Q: What does r2SCAN meta-GGA give for CaBi2F11 (Ibam)?
A: The distance to the convex hull is 60 meV/atom, the cohesion energy is 3.68 eV per atom, the DOS at the Fermi level is 0.22 per eV per atom, the γ_bare is 7.1 mJ/(mol K²), the calculated density is 5.01 g/cm³ and the formation enthalpy with spin-orbit coupling is -2.431 eV per atom.

Task: estimate the r2SCAN meta-GGA result for SnGaCo4Mn2 (R-3m).
Answer: distance to the convex hull 15 meV/atom, cohesion energy 4.10 eV per atom, DOS at the Fermi level 0.54 per eV per atom, γ_bare 10.08 mJ/(mol K²), calculated density 8.99 g/cm³ and formation enthalpy with spin-orbit coupling -0.163 eV per atom

Task: estimate the r2SCAN meta-GGA result for NbCaGe (P4/nmm).
Answer: distance to the convex hull 70 meV/atom, cohesion energy 4.68 eV per atom, DOS at the Fermi level 0.53 per eV per atom, γ_bare 3.72 mJ/(mol K²) and calculated density 5.16 g/cm³

Task: estimate the r2SCAN meta-GGA result for Rh2ScY (P4/mmm).
Answer: distance to the convex hull 45 meV/atom, cohesion energy 5.69 eV per atom, DOS at the Fermi level 0.35 per eV per atom, γ_bare 3.28 mJ/(mol K²) and calculated density 7.73 g/cm³

Q: What does r2SCAN meta-GGA give for NiTi6N3 (P21/m)?
A: The distance to the convex hull is 72 meV/atom, the cohesion energy is 6.01 eV per atom, the DOS at the Fermi level is 0.51 per eV per atom, the γ_bare is 12.0 mJ/(mol K²) and the calculated density is 5.36 g/cm³.

Task: estimate the r²SCAN+rVV10 result for Zr4BaTe8 (R-3m).
Answer: distance to the convex hull 39 meV/atom, cohesion energy 4.74 eV per atom, DOS at the Fermi level 0.38 per eV per atom, γ_bare 11.6 mJ/(mol K²), calculated density 5.43 g/cm³ and formation enthalpy with spin-orbit coupling -1.185 eV per atom

Task: estimate the r2SCAN meta-GGA result for Rh2Fe (I41/amd).
Answer: distance to the convex hull 62 meV/atom, cohesion energy 5.28 eV per atom, DOS at the Fermi level 0.85 per eV per atom, γ_bare 6.03 mJ/(mol K²) and calculated density 10.81 g/cm³

Q: What does r2SCAN meta-GGA give for SnEuTeO6 (P312)?
A: The distance to the convex hull is 55 meV/atom, the cohesion energy is 4.69 eV per atom, the DOS at the Fermi level is 0.34 per eV per atom, the γ_bare is 7.11 mJ/(mol K²), the calculated density is 6.34 g/cm³ and the formation enthalpy with spin-orbit coupling is -1.932 eV per atom.

Q: What does r2SCAN meta-GGA give for Ga5Zn2Ag2 (P-1)?
A: The distance to the convex hull is 89 meV/atom, the cohesion energy is 2.48 eV per atom, the DOS at the Fermi level is 0.26 per eV per atom, the γ_bare is 5.49 mJ/(mol K²) and the calculated density is 7.41 g/cm³.

Task: estimate the r2SCAN meta-GGA result for SrAgInSn2 (I-4m2).
Answer: distance to the convex hull 70 meV/atom, cohesion energy 3.05 eV per atom, DOS at the Fermi level 0.27 per eV per atom, γ_bare 3.20 mJ/(mol K²), calculated density 6.48 g/cm³ and formation enthalpy with spin-orbit coupling -0.336 eV per atom

Q: What does r²SCAN+rVV10 give for PdRa4 (P2/m)?
A: The distance to the convex hull is 0.0 meV/atom, the cohesion energy is 2.46 eV per atom, the DOS at the Fermi level is 0.57 per eV per atom, the γ_bare is 6.70 mJ/(mol K²), the calculated density is 5.80 g/cm³ and the formation enthalpy with spin-orbit coupling is -0.236 eV per atom.

Q: What does r2SCAN meta-GGA give for cubic perovskite YbCsF3 (Pm-3m)?
A: The distance to the convex hull is 4 meV/atom, the cohesion energy is 4.66 eV per atom, the DOS at the Fermi level is 0.28 per eV per atom, the γ_bare is 3.35 mJ/(mol K²), the calculated density is 6.23 g/cm³ and the formation enthalpy with spin-orbit coupling is -3.572 eV per atom.

Q: What does r2SCAN meta-GGA give for SnPtLa2 (Amm2)?
A: The distance to the convex hull is 67 meV/atom, the cohesion energy is 5.24 eV per atom, the DOS at the Fermi level is 0.39 per eV per atom, the γ_bare is 3.72 mJ/(mol K²), the calculated density is 8.49 g/cm³ and the formation enthalpy with spin-orbit coupling is -1.020 eV per atom.

Q: What does r2SCAN meta-GGA give for Sn2Cr3Se8 (C2/m)?
A: The distance to the convex hull is 37 meV/atom, the cohesion energy is 3.49 eV per atom, the DOS at the Fermi level is 0.08 per eV per atom, the γ_bare is 2.5 mJ/(mol K²), the calculated density is 5.53 g/cm³ and the formation enthalpy with spin-orbit coupling is -0.624 eV per atom.

Task: estimate the r2SCAN meta-GGA result for Ga7AuBa2 (P-4m2).
Answer: distance to the convex hull 23 meV/atom, cohesion energy 3.27 eV per atom, DOS at the Fermi level 0.35 per eV per atom, γ_bare 8.3 mJ/(mol K²), calculated density 7.09 g/cm³ and formation enthalpy with spin-orbit coupling -0.532 eV per atom

Task: estimate the r2SCAN meta-GGA result for RhCoMg2As2 (Ibam).
Answer: distance to the convex hull 102 meV/atom, cohesion energy 3.73 eV per atom, DOS at the Fermi level 0.39 per eV per atom, γ_bare 5.58 mJ/(mol K²) and calculated density 6.15 g/cm³

Task: estimate the r2SCAN meta-GGA result for GaIr2Mn2Ti2Ge (P-4m2).
Answer: distance to the convex hull 120 meV/atom, cohesion energy 5.16 eV per atom, DOS at the Fermi level 0.68 per eV per atom, γ_bare 12.80 mJ/(mol K²), calculated density 10.58 g/cm³ and formation enthalpy with spin-orbit coupling -0.551 eV per atom

Task: estimate the r2SCAN meta-GGA result for CaMgAg (Cmcm).
Answer: distance to the convex hull 14 meV/atom, cohesion energy 2.47 eV per atom, DOS at the Fermi level 0.51 per eV per atom, γ_bare 3.63 mJ/(mol K²) and calculated density 3.82 g/cm³

Q: What does r²SCAN+rVV10 give for IrLaI (P-3m1)?
A: The distance to the convex hull is 0.0 meV/atom, the cohesion energy is 5.68 eV per atom, the DOS at the Fermi level is 0.23 per eV per atom, the γ_bare is 1.65 mJ/(mol K²), the calculated density is 7.98 g/cm³ and the formation enthalpy with spin-orbit coupling is -1.244 eV per atom.

Task: estimate the r2SCAN meta-GGA result for ScZrAu (Pnma).
Answer: distance to the convex hull 57 meV/atom, cohesion energy 4.92 eV per atom, DOS at the Fermi level 0.37 per eV per atom, γ_bare 2.61 mJ/(mol K²), calculated density 8.63 g/cm³ and formation enthalpy with spin-orbit coupling -0.583 eV per atom

Q: What does r²SCAN+U+rVV10 give for CoTl3Br6 (Cmc21)?
A: The distance to the convex hull is 99 meV/atom, the DOS at the Fermi level is 0.59 per eV per atom, the γ_bare is 13.8 mJ/(mol K²), the calculated density is 5.68 g/cm³ and the formation enthalpy with spin-orbit coupling is -0.661 eV per atom.

Q: What does r²SCAN+rVV10 give for Ba3Te2Br (C2/m)?
A: The distance to the convex hull is 6 meV/atom, the cohesion energy is 4.25 eV per atom, the DOS at the Fermi level is 0.35 per eV per atom, the γ_bare is 4.92 mJ/(mol K²), the calculated density is 5.11 g/cm³ and the formation enthalpy with spin-orbit coupling is -2.048 eV per atom.

Q: What does r2SCAN meta-GGA give for InIr2Ti2 (P4/mbm)?
A: The distance to the convex hull is 28 meV/atom, the cohesion energy is 5.96 eV per atom, the DOS at the Fermi level is 0.68 per eV per atom, the γ_bare is 7.95 mJ/(mol K²), the calculated density is 11.95 g/cm³ and the formation enthalpy with spin-orbit coupling is -0.749 eV per atom.

Task: estimate the r²SCAN+rVV10 result for Bi2CuPdBa2 (P-6m2).
Answer: distance to the convex hull 44 meV/atom, cohesion energy 3.79 eV per atom, DOS at the Fermi level 0.25 per eV per atom, γ_bare 3.60 mJ/(mol K²), calculated density 7.74 g/cm³ and formation enthalpy with spin-orbit coupling -0.751 eV per atom